Simulation summary

r2SCAN gives ZnCrS2 (space group No. 6) (remark: the magnetic order is undecided) a net magnetisation per formula unit of 4.0 μ_B.
HSE06 predicts that KB2AsO6 (space group No. 9) has a net magnetisation per formula unit of 0.00 μ_B.
r2SCAN+rVV10 predicts that AlSiSe3 (space group No. 162) has a net magnetisation per formula unit of 0.00 μ_B.
r2SCAN+rVV10 gives NbW2Se4S2 (space group R3m) a net magnetisation per formula unit of 0.00 μ_B.
r2SCAN+rVV10 predicts that InAl2Sb3 (space group P-4m2) has a net magnetisation per formula unit of 0.00 μ_B.
r2SCAN+rVV10 predicts that Na3OsBr8 (space group No. 21) has a net magnetisation per formula unit of 0.00 μ_B.
r2SCAN+D4 predicts that As2Te2S (space group No. 166) has a net magnetisation per formula unit of 0.00 μ_B.
HSEsol predicts that KMg2AlS4 (space group No. 121) has a net magnetisation per formula unit of 0.00 μ_B.
r2SCANh predicts that CdAlBiTe (space group No. 160) has a net magnetisation per formula unit of 0.00 μ_B.
r2SCAN gives V2PoO7 (space group F222) a net magnetisation per formula unit of 0.00 μ_B.
r2SCAN+rVV10 predicts that InW2N3 (space group No. 187) has a net magnetisation per formula unit of 0.00 μ_B.
PBE predicts that V2AlB6 (space group No. 65) has a net magnetisation per formula unit of 0.00 μ_B.
SCAN predicts that FeCoNi6B4 (space group No. 38) (remark: another spin order may be lower) has a net magnetisation per formula unit of 4.59 μ_B.
r2SCAN+rVV10 gives Mo2SeS3 (space group No. 11) a net magnetisation per formula unit of 0.00 μ_B.
r2SCAN gives Na4ReO5 (space group No. 2) a net magnetisation per formula unit of 0.00 μ_B.
r2SCAN+U predicts that Ba2ZrWO6 (space group No. 139) has a net magnetisation per formula unit of 0.00 μ_B.
r2SCAN predicts that MnV11N6H2 (space group Cm) (remark: the magnetic order is undecided) has a net magnetisation per formula unit of 2.72 μ_B.
PBEsol gives HfZr2TiS8 (space group Pmm2) a net magnetisation per formula unit of 0.28 μ_B.
PBEsol predicts that YScZrPbB3N (space group P-6m2) has a net magnetisation per formula unit of 0.00 μ_B.
PBE gives Mn5FeSn2 (space group No. 38) (remark: another spin order may be lower) a net magnetisation per formula unit of 9.83 μ_B.
r2SCAN gives strontium orthogermanate (Sr2GeO4) (space group No. 14) a net magnetisation per formula unit of 0.00 μ_B.
r2SCAN gives FrAl3O5 (space group No. 15) a net magnetisation per formula unit of 0.00 μ_B.
PBEsol predicts that NdPd2Ag5 (space group No. 139) (remark: 4f moments left out) has a net magnetisation per formula unit of 0.00 μ_B.
r2SCAN+rVV10 predicts that BaAg2Se2 (space group No. 164) has a net magnetisation per formula unit of 0.00 μ_B.